Q: What does PET-OMAD-S+D3(BJ) (machine-learned potential) give for C4H6O2Se2 (P-1)?
A: The volume of the unit cell is 300.4 Å³ and the number of atoms in the cell is 28.

Task: estimate the PBEsol result for YAlN2 (P3m1).
Answer: conventional cell volume (Z = 2) 112.0 Å³

Q: What does vdW-DF3-opt2 give for Ca3NF3 (Pm-3m)?
A: The volume of the unit cell is 108.9 Å³, the number of formula units Z is 1 and the volume per atom is 15.55 Å³.

Task: estimate the PBE+U result for Cs2SrMn2F8 (R-3m).
Answer: volume of the unit cell (hexagonal axes, 39 atoms) 830.7 Å³

Q: What does r2SCAN give for Zn2BeP2 (P42/nmc)?
A: The unit-cell volume (40 atoms) is 660.0 Å³.

Q: What does r²SCAN+U+rVV10 give for VCr3O6 (R3)?
A: The volume of the conventional unit cell (hexagonal axes) is 292.8 Å³, the number of formula units Z is 3 and the volume per atom is 9.760 Å³.

Q: What does r²SCAN+U give for Ti2GeO6 (Ibam)?
A: The unit-cell volume (Z = 4) is 628.6 Å³.

Task: estimate the PET-OMat-S (machine-learned potential) result for Ag2LuMg (P4/mmm).
Answer: unit cell volume 82.90 Å³ and number of atoms in the cell 4

Q: What does r2SCAN give for TaAlO4 (Cmmm)?
A: The volume of the conventional unit cell is 123.8 Å³, the number of atoms in the cell is 12 and the volume per atom is 10.32 Å³.

Q: What does r²SCAN+rVV10 give for Pt2LuK (R-3m)?
A: The unit-cell volume (hexagonal axes) is 312.8 Å³, the number of atoms in the cell is 12 and the volume per atom is 26.07 Å³.

Q: What does r2SCAN give for Co2LaSi2 (P21/c)?
A: The unit cell volume is 332.6 Å³, the number of formula units Z is 4 and the volume per atom is 16.63 Å³.

Task: estimate the PBEsol result for NpN2 (Fm-3m).
Answer: unit cell volume (Z = 4) 137.8 Å³ and volume per atom 11.48 Å³

Task: estimate the GFN1-xTB (tight binding) result for Al4NPAs2 (Cm).
Answer: cell volume 301.6 Å³ and number of formula units Z 2

Task: estimate the r2SCAN result for NaAg(NO2)2 (Cm).
Answer: unit cell volume 213.6 Å³, number of atoms in the cell 16 and volume per atom 13.35 Å³

Task: estimate the HSE06+D3 result for ZnHgI4 (P21/m).
Answer: conventional cell volume 439.9 Å³, number of formula units Z 2 and volume per atom 36.66 Å³

Q: What does PBE+D3(BJ) give for ReSSe (P-6m2)?
A: The unit-cell volume (6 atoms) is 107.2 Å³.

Q: What does r²SCAN+rVV10 give for In15TaAs16 (I-43m)?
A: The volume of the unit cell is 1792 Å³ and the number of atoms in the cell is 64.

Task: estimate the r²SCAN+U+rVV10 result for TiF4 (P1).
Answer: unit cell volume (Z = 7) 476.7 Å³

Task: estimate the MS-PBEl result for AlLiO2 (P63/mmc).
Answer: volume of the conventional unit cell (Z = 2) 78.97 Å³

Task: estimate the r2SCAN result for La2B4O9 (P-1).
Answer: volume of the unit cell (30 atoms) 309.6 Å³

Task: estimate the MEAM (force field) result for Co6Fe5Mn (Cmmm).
Answer: volume of the conventional unit cell (24 atoms) 276.6 Å³

Task: estimate the vdW-DF3-opt1 result for CaLaCoCu (Amm2).
Answer: volume of the conventional unit cell 172.6 Å³ and number of atoms in the cell 8

Task: estimate the r2SCAN result for NiY3Si3 (C2/m).
Answer: unit-cell volume 568.4 Å³ and number of atoms in the cell 28

Task: estimate the optB88-vdW result for IrHo (Pm-3m).
Answer: unit cell volume (Z = 1) 39.42 Å³